* C20H24CdCl2N8 in P-1: r2SCAN+rVV10 splitting of the top two valence bands 0.04 eV
* RbCuC2 in P4/mmm: r²SCAN splitting of the top two valence bands 0.00 eV
* bismuth ruthenium sulfide BiRuS in P2_1/c, No. 14: r²SCAN splitting of the top two valence bands 0.11 eV
* C7H6Cu2I2N2 in P2_1/c, No. 14: r2SCAN+rVV10 splitting of the top two valence bands 0.00 eV
* RbTl(CO3)2 in C2/c: r²SCAN splitting of the top two valence bands 0.00 eV
* barium magnesium nitride BaMg2N2 in P-3m1, No. 164: r²SCAN splitting of the top two valence bands 0.03 eV
* Cs4AuBrF2 in I4/mmm, No. 139: r2SCAN+rVV10 splitting of the top two valence bands 1.21 eV
* rubidium thallium gallium bromide RbTlGa2Br8 in R-3, No. 148: r2SCAN+rVV10 splitting of the top two valence bands 0.20 eV
* Au2SbS2 in C2/m, No. 12: r2SCAN+rVV10 splitting of the top two valence bands 0.07 eV
* ordered Ba0.5Ca0.5Te in Pmmn, No. 59: r2SCAN+rVV10 splitting of the top two valence bands 0.00 eV
* Ca2La2MgTi3O12 in P2_1/c, No. 14: r²SCAN splitting of the top two valence bands 0.00 eV
* cesium samarium telluride CsSmTe2 in R-3m, No. 166: r2SCAN+rVV10 splitting of the top two valence bands 0.00 eV